Formula  Space group  Case  Theory  Remark  Charge-state +1 formation energy (EF at the VB maximum) [eV]  Charge-state 0 formation energy (EF at the VB maximum) [eV]
zinc-blende GaAs  F-43m  Se on As's site, in the growth that favours it most  r2SCAN with HSE06 band edges  further charges may be stable  -0.29  1.05